First-principles data

MnSiN2 in Pna21, transition: Néel by r2SCAN linear response, mean field → mean-field Néel temperature by linear response 892 K
monoclinic CuMnGaS3 in Cm by r2SCAN linear response, mean field → mean-field Néel temperature by linear response 235 K
tetragonal NaFe4As4 in P4mm, transition: Néel by r2SCAN linear response, mean field → mean-field Néel temperature by linear response 1528 K